Calculated properties

GGA-PBEsol gives Zn2Mn3O5 (zinc manganese oxide) [I4/mmm] a conventional cell volume of 204.8 Å³ and a number of atoms in the cell of 20. r²SCAN gives the Sr-Ir-Ga compound Sr2IrGa3 [P-6m2] a conventional cell volume of 148.2 Å³ and a number of formula units Z of 1. HSE predicts that HfMo2SiC4 [P3m1] has a unit cell volume (Z = 1) of 101.1 Å³ and a volume per atom of 12.64 Å³. MACE-MPA-0 (machine-learned potential) predicts that Cd3MgS2Te2 [R3m] has a unit cell volume (hexagonal axes) of 738.7 Å³, a number of formula units Z of 3 and a volume per atom of 30.78 Å³. PET-OMat-S (machine-learned potential) predicts that CdSiN2 [I-42d] has a unit cell volume (Z = 4) of 194.0 Å³. GGA-PBEsol gives TlHClF [Ima2] a unit cell volume of 324.1 Å³ and a number of atoms in the cell of 16. r²SCAN+D3(BJ) predicts that BaAt2 [P-3m1] has a volume of the conventional unit cell (Z = 1) of 165.0 Å³ and a volume per atom of 55.01 Å³. HSE predicts that HfRuVN3 (hafnium ruthenium vanadium nitride) [Imm2] (remark: doubtful: a missing or small moment may come from starting with too little spin, or none) has a cell volume V of 126.3 Å³ and a number of atoms in the cell of 12. GGA-PBE predicts that PtNi2TeO6 [R3] has a unit-cell volume (hexagonal axes, 30 atoms) of 346.6 Å³. PET-OMat-S+D3(BJ) (machine-learned potential) gives T2-MgAl2C2 [P-3m1] a cell volume V of 55.85 Å³, a number of atoms in the cell of 5 and a volume per atom of 11.17 Å³. r²SCAN+rVV10 gives ZnCr(BO3)2 [R-3] a cell volume V (hexagonal axes, 30 atoms) of 261.3 Å³ and a volume per atom of 8.710 Å³. PBE+D3(BJ) gives the Li-La-Bi compound Li3LaBi2 [P-3m1] a cell volume of 140.2 Å³ and a number of atoms in the cell of 6. GGA-PBEsol predicts that the V-Zn compound V4Zn5 [I4/mmm] has a unit cell volume (Z = 2) of 241.1 Å³ and a volume per atom of 13.39 Å³. HSE predicts that NaSn3SbTe5 [R3m] has a volume of the conventional unit cell (hexagonal axes, 30 atoms) of 968.4 Å³ and a volume per atom of 32.28 Å³. r²SCAN+U gives Ba2ZnCoO4 [Pmma] a volume of the conventional unit cell (16 atoms) of 247.7 Å³. GGA-PBEsol gives the Mg-Cu-Ag compound Mg3CuAg2 [P4/mmm] a conventional cell volume of 101.0 Å³ and a number of formula units Z of 1.